DFT results

- NaBaCdGaS4 (space group I-4): r2SCAN hydrostatic piezoelectric coefficient 0.0 pC/N, largest piezoelectric shear coefficient 46.3 pC/N, largest coupling of a shear thickness vibration 10.0 %